compound, symmetry, system, method, remark, defect formation energy [eV]
RbKAuP, Amm2, "Kᵢ⁰, 32-atom cell, from the pure elements", DFT-PBEsol, doubtful, 1.97
ordered ZnS₀.₂₅Te₀.₇₅, R3m, "V_S⁰, 32-atom cell, from the pure elements", DFT-PBEsol, -, 3.11